Simulation summary

Pd3Se2 (space group Cmcm); PET-OMat-S (machine-learned potential); cell volume V (Z = 4): 351.5 Å³
calcium nickel germanide Ca2Ni2Ge (space group C2/c, No. 15); r2SCAN; cell volume V: 377.4 Å³; number of atoms in the cell: 20
Tl2AgBiF6 (space group P21/c); r2SCAN; cell volume V (20 atoms): 379.4 Å³
praseodymium nickel antimonide PrNiSb (space group P6_3/mmc, No. 194); r2SCAN; cell volume V (6 atoms): 138.9 Å³; volume per atom: 23.15 Å³
strontium gold antimonide SrAu5Sb2 (space group Immm, No. 71); r2SCAN; cell volume V (16 atoms): 369.6 Å³
ytterbium scandium tantalum oxide Yb2ScTaO6 (space group P2_1/c, No. 14); r2SCAN; cell volume V: 243.4 Å³; number of atoms in the cell: 20; volume per atom: 12.17 Å³
hafnium selenide HfSe2 (space group P6_3mc, No. 186); LDA; cell volume V: 142.8 Å³; number of atoms in the cell: 6
antiperovskite Er3TlC (space group Pm-3m, No. 221); PBEsol; cell volume V: 110.2 Å³; number of atoms in the cell: 5
thallium bismuth sulfide TlBiS2 (space group R-3m, No. 166); LDA; cell volume V (hexagonal axes): 301.3 Å³; number of formula units Z: 3
gray antimony (Sb); PET-OMat-S (machine-learned potential); cell volume V (hexagonal axes): 192.2 Å³; number of atoms in the cell: 6
HfSiC2 (space group P-4m2); PBEsol; cell volume V: 51.70 Å³; number of formula units Z: 1; volume per atom: 12.93 Å³
Au-Ag-In-Sn compound Au4Ag3In3Sn2 (space group R3m, No. 160); PBEsol; cell volume V (hexagonal axes, Z = 3): 803.5 Å³; volume per atom: 22.32 Å³
Rh-Ga compound Rh7Ga (space group Fm-3m, No. 225); r2SCAN; cell volume V (Z = 4): 439.0 Å³
Ca2ThTe4 (space group Cmmm); r2SCAN+D3(BJ)-ATM; cell volume V: 510.2 Å³; number of formula units Z: 2; volume per atom: 36.44 Å³
Ti-Mo compound Ti3Mo5 (space group Pbam, No. 55); PET-MAD-S 1.6 (machine-learned potential); cell volume V (16 atoms): 256.1 Å³; volume per atom: 16.01 Å³
molybdenum tungsten selenide MoWSe6 (space group C2/m, No. 12); PET-OMAD-S (machine-learned potential); cell volume V: 690.4 Å³; number of formula units Z: 4; volume per atom: 21.57 Å³